First-principles data

r2SCAN run on Sr-La-Ni-Ga compound Sr2LaNi4Ga2 (C2/m, no. 12) finished: distance to the convex hull = 68 meV atom⁻¹, cohesive energy (E_coh) = 3.85 eV/atom, density of states at the Fermi level = 0.59 per eV per atom, band value of the electronic specific heat coefficient = 12.51 mJ/(mol K²), ρ_calc = 6.17 g/cm^3
PBEsol+DMFT run on Co3CuInSn (P3m1) finished: γ = 12.012 mJ/(mol K²)
r2SCAN run on barium copper oxide BaCu4O4 (P4/nbm, no. 125) finished: distance to the convex hull = 66 meV atom⁻¹, cohesive energy (E_coh) = 4.33 eV/atom, density of states at the Fermi level = 0.41 per eV per atom, band value of the electronic specific heat coefficient = 8.64 mJ/(mol K²), ρ_calc = 5.68 g/cm^3
r2SCAN run on BaPt2Ge2 (C2/m) finished: distance to the convex hull = 24 meV atom⁻¹, cohesive energy (E_coh) = 5.06 eV/atom, density of states at the Fermi level = 0.31 per eV per atom, band value of the electronic specific heat coefficient = 3.65 mJ/(mol K²), ρ_calc = 9.64 g/cm^3, E_form (SOC) = -0.801 eV/atom
PBEsol+DMFT run on Ti-Pd-Zn compound TiPd2Zn3 (P4mm, no. 99), (110) face, 6.7 Å film finished: γ = 9.342 mJ/(mol K²)
r2SCAN run on magnesium hafnium oxide Mg2HfO4 (Fd-3m, no. 227) finished: phonon entropy at 50 K = 5.6 J/(mol K), phonon entropy at 100 K = 23.8 J/(mol K), phonon entropy at 200 K = 73.5 J/(mol K), phonon entropy at 298 K = 119.7 J/(mol K), phonon entropy at 600 K = 224.0 J/(mol K), phonon entropy at 1000 K = 308.7 J/(mol K)
r2SCAN run on V16SiC4 (C2/m, no. 12) finished: distance to the convex hull = 36 meV atom⁻¹, cohesive energy (E_coh) = 5.62 eV/atom, density of states at the Fermi level = 0.66 per eV per atom, band value of the electronic specific heat coefficient = 32.6 mJ/(mol K²), ρ_calc = 6.14 g/cm^3
r2SCAN run on scandium molybdenum boride ScMoB4 (Immm, no. 71) finished: distance to the convex hull = 35 meV atom⁻¹, cohesive energy (E_coh) = 6.48 eV/atom, density of states at the Fermi level = 0.31 per eV per atom, band value of the electronic specific heat coefficient = 4.38 mJ/(mol K²), ρ_calc = 5.59 g/cm^3
r2SCAN+rVV10 run on Sn6AsTe3S2 (C2/m, no. 12) finished: distance to the convex hull = 62 meV atom⁻¹, cohesive energy (E_coh) = 3.40 eV/atom, density of states at the Fermi level = 0.30 per eV per atom, band value of the electronic specific heat coefficient = 8.4 mJ/(mol K²), ρ_calc = 6.23 g/cm^3, E_form (SOC) = -0.258 eV/atom
r2SCAN+rVV10 run on Ac4AuS7 (C2/m) finished: distance to the convex hull = 62 meV atom⁻¹, cohesive energy (E_coh) = 5.50 eV/atom, density of states at the Fermi level = 0.03 per eV per atom, band value of the electronic specific heat coefficient = 1.0 mJ/(mol K²), ρ_calc = 6.80 g/cm^3, E_form (SOC) = -2.101 eV/atom
r2SCAN run on Ni2In3 co-doped with Fe (1 of 8 Ni sites) and Ga (4 of 12 In sites) finished: volume change relative to the constituent elements = -12.27 %, enthalpy of formation from the elements = -0.2223 eV/atom, energy relative to competing phases = 0.0472 eV/atom
PET-MAD, harmonic, at constant volume, on a structure that the potential relaxed and DFT didn't run on titanium gold arsenide Ti2Au5As2 (P2_1/m, no. 11) finished: harmonic heat capacity at 298 K by a learned potential = 215.1 J/(mol K)
r2SCAN run on Sr3Sc(BO3)3 (R-3, no. 148) finished: phonon entropy at 50 K = 18 J/(mol K), phonon entropy at 100 K = 75 J/(mol K), phonon entropy at 200 K = 195 J/(mol K), phonon entropy at 298 K = 293 J/(mol K), phonon entropy at 600 K = 509 J/(mol K), phonon entropy at 1000 K = 694 J/(mol K)
r2SCAN run on Sr-Pt-Cu compound Sr4PtCu3 (Pmm2, no. 25) finished: distance to the convex hull = 34 meV atom⁻¹, cohesive energy (E_coh) = 3.35 eV/atom, density of states at the Fermi level = 0.44 per eV per atom, band value of the electronic specific heat coefficient = 8.40 mJ/(mol K²), ρ_calc = 5.52 g/cm^3, E_form (SOC) = -0.269 eV/atom
r2SCAN run on copper titanium selenide CuTi2Se4 (C2/m, no. 12) finished: distance to the convex hull = 41 meV atom⁻¹, cohesive energy (E_coh) = 4.41 eV/atom, density of states at the Fermi level = 0.53 per eV per atom, band value of the electronic specific heat coefficient = 8.75 mJ/(mol K²), ρ_calc = 5.75 g/cm^3
PET-OMAD-S (machine-learned potential) run on ordered Ta0.5Nb0.5Mo (P4/mmm, no. 123) finished: softest optical mode frequency at q = 0 (negative if unstable) = 110.6 cm⁻¹, coefficient of linear expansion at 300 K averaged over the three principal axes = 6.827 ppm/°C, linear thermal expansion coefficient perpendicular to the c axis at 300 K = 6.865 ppm/°C, c-axis coefficient of thermal expansion (CTE) at 300 K = 6.750 ppm/°C, Grüneisen parameter at 300 K = 1.779, Cp at 300 K = 47.58 J/(mol K)
r2SCAN run on scandium hafnium carbide ScHfC (Pmmn, no. 59) finished: distance to the convex hull = 45 meV atom⁻¹, cohesive energy (E_coh) = 6.69 eV/atom, density of states at the Fermi level = 0.62 per eV per atom, band value of the electronic specific heat coefficient = 4.38 mJ/(mol K²), ρ_calc = 7.71 g/cm^3, E_form (SOC) = -0.688 eV/atom
r2SCAN run on Ba2Pt6SbP (C2/m, no. 12) finished: distance to the convex hull = 60 meV atom⁻¹, cohesive energy (E_coh) = 5.19 eV/atom, density of states at the Fermi level = 0.37 per eV per atom, band value of the electronic specific heat coefficient = 8.6 mJ/(mol K²), ρ_calc = 11.95 g/cm^3, E_form (SOC) = -0.736 eV/atom
a learned potential, harmonic, on a structure that the potential relaxed and DFT didn't run on gold (Au) (P-3c1, no. 165) finished: MLIP ratio of the top to the bottom of the first phonon gap (1 if gapless) = 1, zero-point vibrational energy (ZPVE) from a machine-learning interatomic potential = 17.8 meV atom⁻¹, S_vib (298 K, MLIP) = 46.7 J/(mol K) [experiment: Au (Fm-3m): standard entropy 11.32 cal/(mol K) (298.16 K, calorimetry)]
r2SCAN run on Ca-Ni-Ga compound CaNiGa (Pnma, no. 62) finished: distance to the convex hull = 47 meV atom⁻¹, cohesive energy (E_coh) = 3.62 eV/atom, density of states at the Fermi level = 0.52 per eV per atom, band value of the electronic specific heat coefficient = 3.66 mJ/(mol K²), ρ_calc = 5.13 g/cm^3
r2SCAN run on ordered VW1.5Mo1.5 (Immm, no. 71) finished: distance to the convex hull = 38 meV atom⁻¹, cohesive energy (E_coh) = 6.34 eV/atom, density of states at the Fermi level = 0.48 per eV per atom, band value of the electronic specific heat coefficient = 4.48 mJ/(mol K²), ρ_calc = 12.91 g/cm^3, E_form (SOC) = -0.060 eV/atom
r2SCAN run on W-Co-Ir compound W2CoIr9 (P4/mmm, no. 123) finished: distance to the convex hull = 12 meV atom⁻¹, cohesive energy (E_coh) = 7.30 eV/atom, density of states at the Fermi level = 0.47 per eV per atom, band value of the electronic specific heat coefficient = 13.2 mJ/(mol K²), ρ_calc = 20.96 g/cm^3, E_form (SOC) = -0.230 eV/atom
r2SCAN run on wurtsalt ZnZrN2 finished: CV,m at 50 K = 13.6 J/(mol K), CV,m at 100 K = 34.0 J/(mol K), CV,m at 200 K = 62.4 J/(mol K), CV,m at 298 K = 77.6 J/(mol K), CV,m at 600 K = 93.2 J/(mol K), CV,m at 1000 K = 97.2 J/(mol K)
PBEsol+DMFT run on TiMoSi3C5 (P3m1), +2% biaxial strain in the (0001) plane finished: γ = 6.61 mJ/(mol K²)